Simulation summary

At the r2SCAN+rVV10 level, Ga$_{2}$HgSe$_{2}$ (P$\bar{6}$m2) shows a calculated energy band gap of 1.57 eV.

At the r2SCAN+rVV10 level, the ZnAl$_{2}$Se$_{4}$(100)/K$_{2}$HgO$_{2}$(001) interface shows an interfacial work of separation of 0.174 J m-2, a shortest interatomic distance across the interface of 3.02 angstrom and an interface dipole barrier of 0.950 eV.

According to DFT (r2SCAN), DyCo2Ge2 (I4/mmm, #139) (remark: without LO-TO splitting) has a highest phonon wavenumber at q = 0 (without LO–TO splitting) of 298 1/cm.

At the DFT (r2SCAN) level, Sc2In2N (R-3m) shows an elastic shear modulus of 40 GPa and a modulus of elasticity of 105 GPa.

According to DFT-PBEsol, AuAgCs$_{2}$Br$_{3}$Cl$_{3}$ (Fmm2) has an E$_{form}$ of -1.10 eV/atom.

According to DFT (r2SCAN), SrPt2Si2 (P4/nmm) has a DOS at the Fermi level of 0.41 per eV per atom.

According to r2SCAN+rVV10, Co$_{2}$ZnSe$_{4}$ (P3m1) has a theoretical density of 5.84 g cm⁻³, an energy relative to competing phases of 156 meV per atom, an atomisation energy per atom of 3.54 eV/atom and a Fermi-level density of states of 0.41 per eV per atom.

According to DFT (r2SCAN), Al$_{2}$Ge$_{2}$O$_{7}$ (C2/c) has a Pugh's ratio B/G of 1.79, a v$_{l}$ of 7.17 km s⁻¹, a speed of sound (transverse waves) of 4.06 km s⁻¹, an average elastic wave velocity v$_{m}$ of 4.51 km s⁻¹, a Debye temperature θ$_{D}$ of 596 K and a κ$_{L}$,min of 1.7 W/m-K.

At the r2SCAN+U level, YFePoO6 (P-31c) shows a 2p orbital population per O atom (occupied states) of 5.0 and an occupied O 2p band center relative to the valence band maximum of -2.29 eV.

According to isotropic Eliashberg theory in r2SCAN, Cu$_{6}$RhMg$_{4}$P$_{6}$ (Im$\bar{3}$m) (spin-orbit: if heavy) has a r2SCAN-based isotropic Migdal–Eliashberg critical temperature corrected for spin-orbit interaction where applicable of 0.5 K.

At the DFT (r2SCAN) level, H$_{2}$BOF$_{3}$·H$_{2}$O (P2$_{1}$/c) shows a r2SCAN band gap without spin-orbit coupling of 8.21 eV.

At the r2SCAN+SOC level, Zn$_{2}$YLaAs$_{2}$O$_{2}$ (P4mm) (remark: The undoped crystal's own electrons and holes change the coefficient by 10 μV/K or more up to 10¹⁸ per cm³ at 900 K, and the second set's often at heavier doping and lower temperature too. Those values hang on the gap, and on giving electrons and holes the same relaxation time. r2SCAN usually makes a gap too narrow. HSE06 gives these bands a gap of 1.49 eV) shows an intrinsic σ/τ along the a axis at 600 K of 0.00024 ×10¹⁸ per Ω m s, an intrinsic σ/τ along the a axis at 900 K of 0.015 ×10¹⁸ per Ω m s, a relaxation-time-normalized electrical conductivity of the undoped crystal parallel to the c axis at 600 K of 3.4e-05 ×10¹⁸ per Ω m s and a relaxation-time-normalized electrical conductivity of the undoped crystal parallel to the c axis at 900 K of 0.0019 ×10¹⁸ per Ω m s.

As measured, CaGeO3 (GdFeO3-type perovskite, Pnma) has a bulk modulus of 194 GPa (isothermal, from high-pressure compression). As measured, CaGeO3 (perovskite, Pnma) has a shear modulus of 109 GPa (isotropic aggregate value) and a density of 5.17 g/cm³. According to DFT (r2SCAN), CaGeO3 (R-3) has an elastic shear modulus of 71.0 GPa, a modulus of elasticity of 185 GPa, a Poisson coefficient of 0.31, a theoretical density of 4.61 g cm⁻³, a modulus of hydrostatic compression of 156 GPa and a universal anisotropy index (5G_V/G$_{R}$ + K$_{V}$/K$_{R}$ − 6) of 1.1.

At the hybrid DFT (HSE06) level, a (11-20) film of Ti2InN (about 9 Å thick (on the ordered crystal's own axes), with Sc for the outermost In) (remark: doubtful) shows a workfunction of 3.24 eV.

According to r2SCAN with HSE06 band edges, a Ge substitutional on Sb (GeSb) in cesium hexafluoroantimonate (R$\bar{3}$) (in the growth that favours it most) (remark: further charges may be stable) has an E$_{f}$(q = -1, E$_{F}$ = E$_{VBM}$) of 4.81 eV.

At the r2SCAN+rVV10 level, Ta$_{7}$OsNi$_{12}$Te$_{12}$ (P2/m) shows a calculated energy band gap of 0.00 eV.

According to hybrid DFT (HSE06), a (100) slab of HfPtBa$_{2}$O$_{6}$ (Fm$\bar{3}$m) (PtHfO$_{4}$-terminated, with Ba$_{2}$O$_{2}$ beneath, from the bulk band edges) has a surface ionisation energy of 6.43 eV.

At the r2SCAN+U level, TiLuO$_{3}$ (Cc) shows an electron effective mass along the b axis of 2.1 m₀ and an effective mass of electrons along the crystallographic a axis of 2.3 m₀.

According to DFT (r2SCAN), Pd$_{8}$Mn$_{2}$P (Immm) has a 3d orbital population per Mn atom (occupied states) of 5.4, a centre of gravity of the occupied Mn 3d states with respect to the Fermi energy of -3.01 eV, a 4d orbital population per Pd atom (occupied states) of 9.3, a centre of gravity of the occupied Pd 4d states with respect to the Fermi energy of -2.88 eV, a 3p orbital population per P atom (occupied states) of 3.4 and a centre of gravity of the occupied P 3p states with respect to the Fermi energy of -5.36 eV.

According to PET-MAD-S 1.6 (machine-learned potential), ordered Cd$_{0.75}$Hg$_{0.25}$Te (Pmm2) has a lowest ω$_{opt}$(Γ) (< 0 if imaginary) of 13.44 1/cm.

According to r2SCAN+rVV10, InAgTeSe (I2$_{1}$2$_{1}$2$_{1}$) (at 300 K) has an a-axis lattice thermal conductivity of 0.70 W/m-K, a phonon thermal conductivity along b of 0.78 W/m-K and a c-axis lattice thermal conductivity of 0.65 W/m-K.

At the hybrid DFT (HSE06) level, Sb$_{2}$O$_{6}$S (P2$_{1}$2$_{1}$2) shows a calculated smallest direct band-gap energy E$_{g}$,dir of 5.35 eV, a calculated E$_{g}$ (with SOC) of 5.10 eV and a calculated smallest direct gap including spin–orbit coupling (SOC) of 5.25 eV.

According to DFT (r2SCAN), RaSbO2Cl (Cmcm) has a c-axis hole effective mass of 2.3 m₀, an a-axis hole effective mass of 2.6 m₀ and a b-axis hole effective mass of 27 m₀.

At the hybrid DFT (HSE06) level, Ca$_{2}$Sr$_{2}$As$_{2}$O (I4/mmm) shows a calculated smallest direct band-gap energy E$_{g}$,dir of 1.77 eV and a calculated E$_{g}$ (with SOC) of 1.67 eV.

At the DFT-PBEsol level, LuI$_{3}$O$_{9}$ (P2$_{1}$/c) shows a mean Lu-site bond distance (CN = 9) of 2.433 angstrom.

According to DFT (r2SCAN), PbSi$_{7}$C$_{2}$ (Cm) has a theoretical density of 4.084 g cm⁻³, a ⟨d$_{NN}$⟩ of 2.123 angstrom, an a-axis lattice constant of 12.12 angstrom, a b lattice parameter of 3.648 angstrom, a lattice constant c of 8.942 angstrom and a β angle of the conventional unit cell of 118.3 deg.

At the DFT (r2SCAN) level, Al$_{6}$Ag (P$\bar{1}$) shows an E$_{form}$ of 0.04 eV/atom.

According to DFT (r2SCAN), a Pt substitutional on La (PtLa) in amorphous lanthanum-oxygen (40 at.% La and 60 at.% O) (mean over sites) (remark: the same calculation in HSE06 failed its lab check; a learned potential made the glass) has a (+1/0) charge transition level above the VBM of 1.06 eV, a (0/-1) charge transition level above the VBM of 1.04 eV, a (-1/-2) charge transition level above the VBM of 2.28 eV, a (-2/-3) charge transition level above the VBM of 1.57 eV, a (+1/-1) charge transition level above the VBM of 1.05 eV and a (-1/-3) charge transition level above the VBM of 1.93 eV.

According to r2SCAN+U, VCrLiO$_{4}$ (Imma) has an effective mass of electrons along the crystallographic a axis of 3.0 m₀, an electron effective mass along c of 3.9 m₀ and an electron effective mass along the b axis of 7.5 m₀.

According to DFT (r2SCAN), MnTiSi$_{4}$ (P2) has a total magnetic moment per atom of 0.00 Bohr magnetons per atom.

At the DFT (r2SCAN) level, Cu as an interstitial at the interface of GaAs on Ge(001) (1.55×10¹⁴ per cm²) (remark: another sort of site lies lower) shows a dopant segregation energy (interface minus Ge bulk) of -0.09 eV, an E$_{seg}$ (relative to bulk GaAs) of -0.32 eV and an energy to move the dopant from the germanium interior to the GaAs interior of 0.23 eV.

According to HSE06+D3, tetradymite-type Sb$_{2}$Te$_{2}$Se (R$\bar{3}$m) has an E$_{form}$ of -0.19 eV/atom.